First-principles data

With r2SCAN meta-GGA, we obtain for the (10-14) surface plane of rhombohedral perovskite lanthanum aluminum oxide (O termination above LaAlO) an outer atoms move out from slab middle (O) of -0.24 Å.
With r2SCAN with HSE06 band edges, we obtain for a C₄₉-TiSi₂/Ga₂AsSb(001) Schottky contact (remark: this method failed a lab check: a barrier's change between two contacts on one III–V crystal; this method failed a lab check: a barrier's change between two nitrides or other such compounds on Si or Ge) an electron barrier of 0.144 eV and a hole barrier of 0.267 eV.
Calculations on Ni3Ga2Ge (C2/m) with r2SCAN meta-GGA yield a formation energy of -0.34 eV/atom.
With r2SCAN+rVV10 and r2SCAN, we obtain for beta-silver(I) iodide (P6₃mc) a strongest Raman line of 111 cm-1, a strongest Raman line percent of area of 45, a strongest Raman line efficiency of 520 ×10⁻⁹ per cm per sr, a total Raman efficiency of 1200 ×10⁻⁹ per cm per sr and a mean electronic permittivity of 4.67. As measured, it has an electronic permittivity of 4.2 (β (wurtzite)).
Calculations on monoclinic sodium arsenide NaAs (P2₁/c) with r2SCAN meta-GGA yield an electron Frohlich coupling of 0.628, an electron polaron binding of 13 meV, an electron polaron mass of 0.37 m_e, a hole Frohlich coupling of 1.40, a hole polaron binding of 28 meV and a hole polaron mass of 2.0 m_e.
Calculations on monoclinic palladium selenide Pd₇Se₂ (P2₁/c) with DFT (PBEsol) yield an electron phonon coupling lambda of 0.40, a three lowest branches share of lambda of 21 %, a superconducting temperature of 0.18 K, a superconducting temperature anisotropic of 0.20 K, a superconducting temperature by McMillan's formula of 0.22 K and a superconducting temperature by Allen and Dynes formula of 0.22 K.
Calculations on a neutral Al-on-Ti antisite in SrTiPt2Al (I-4m2) (25-atom cell, from the pure elements) with DFT (PBEsol) yield a formation energy of -0.61 eV.
Calculations on rhombohedral intermetallic K₄BeBi₂ (R-3m) with r2SCAN+rVV10 yield a calculated least direct gap of 0.95 eV and a calculated band gap with spin-orbit coupling of 0.50 eV.
Calculations on orthorhombic TiSiO₄ (titanium orthosilicate) (Cmmm) with vdW-DF2 yield a calculated smallest direct gap of 1.077 eV.
Calculations on C14H15ClN4O (P-1) with r2SCAN with spin–orbit coupling yield a valence spin splitting of 0.00 meV, a valence spin splitting coefficient α of 0.00 eV Å, a conduction spin splitting of 0.00 meV and a conduction spin splitting coefficient α of 0.00 eV Å.
With r2SCAN meta-GGA, we obtain for orthorhombic intermetallic Nb₅Bi (Cmmm) (remark: metallic, and in good metals electrons carry most of the heat) a bulk over shear modulus of 4.52, a longitudinal sound speed of 4.67 km/s, a transverse sound speed of 1.93 km/s, a mean sound speed of 2.18 km/s, a Debye temperature of 243 K and a minimum lattice thermal conductivity of 0.67 W/(m K).
Calculations on orthorhombic gadolinium scandium oxide (under uniaxial strain of +2% in the [100] direction) with r2SCAN meta-GGA yield a magnetic moment of 1.40 μB/atom.
With optPBE-vdW, we obtain for rhombohedral ruthenium copper bismuth oxide RuCuBi₂O₆ (R3) (at 4 GPa) (remark: not the ground state) a volume of 12.6 Å³/atom.
With HSE06 hybrid DFT, we obtain for a Sc vacancy in monoclinic Sc₄SeS₅ (C2/m) (4i position, fractional coordinates 0.49, 0, 0.73) a transition level above valence band (+1/-1) of 0.82 eV, a transition level below conduction band (+1/-1) of 0.17 eV, a transition level above valence band (-1/-2) of 0.86 eV, a transition level below conduction band (-1/-2) of 0.13 eV, a transition level above valence band (-2/-3) of 0.91 eV and a transition level below conduction band (-2/-3) of 0.08 eV.
With r2SCAN+rVV10, we obtain for the cubic RbBr(100)/trigonal Ge₂As₂Te₅(0001) interface a work of separation of 0.221 J/m², a shortest distance across of 3.85 Å and an interface dipole of -0.373 eV.
With r2SCAN meta-GGA, we obtain for tetragonal intermetallic HfFe₂Al₅ (I4/mmm) an interband ε2 (3 eV) of 17 and an interband ε2 (5 eV) of 11.